Calculated properties

MgAs₂O₄ in P4₂/mbc, No. 135; HSE06; calculated electronic band gap 4.16 eV
BaTcO4Cl in C2/m; HSE06; calculated electronic band gap 2.90 eV
Cs2SeI4 in I4/mmm, +2.4% biaxial strain in the (001) plane; r²SCAN; calculated electronic band gap 1.82 eV
CaNb₂O₄ in Pbcm, No. 57; HSE06; calculated electronic band gap 2.14 eV
HfZr2S6 in R-3; HSE06+D3; calculated electronic band gap 1.84 eV
K2SrPbO4 in P2/m; HSE06; calculated electronic band gap 2.41 eV
CdI2-type silicon disulfide; HSE06+D3(BJ); calculated electronic band gap 2.24 eV
Au₃BiSb in P1̄, No. 2; HSE06; calculated electronic band gap 0.00 eV
simple cubic arsenic; vdW-DF3-opt2; calculated electronic band gap 0.00 eV [measured: As (amorphous): band gap = 1.18 eV (300 K)]
Au2PSe4 in I-42m, on the lattice of Cu2PSe4; MS1; calculated electronic band gap 0.00 eV
zinc-blende beryllium sulfide; an optimally tuned hybrid; calculated electronic band gap 4.90 eV [measured: band gap = 5.5 eV]
AgInGa₄S₄Se₄ in P4̄2m, No. 111; GW (G₀W₀@r²SCAN); calculated electronic band gap 1.59 eV
SrLaO4 in C2/m, C2/m order with 64% unlike pairs; r²SCAN; calculated electronic band gap 0.00 eV
Nb₆PtIn in Pm3̄, No. 200; r²SCAN; calculated electronic band gap 0.00 eV
K₂NiRh₃F₁₂ in R3̄m, No. 166; HSE06; calculated electronic band gap 0.00 eV
SrTa₆O₁₆ in Amm2, No. 38; r²SCANh; calculated electronic band gap 3.73 eV